Task: estimate the r²SCAN+rVV10 result for thallium niobium chloride (Tl₂NbCl₆) (space group I4/mmm).
Answer: electron effective mass 2.10 m_e

Task: estimate the r²SCAN result for La8AsSe3S4 (space group R-3m).
Answer: resistivity rise at 300 K 0.35 % per K, resistivity at 77 K 6.8 μΩ cm, resistivity of 8nm wire along best of three axes at 300 K 59 μΩ cm, current weighted mean free path at 300 K 6.3 nm, Drude lifetime at 300 K 12 fs and electronic thermal conductivity by Wiedemann Franz at 300 K 20 W/(m K)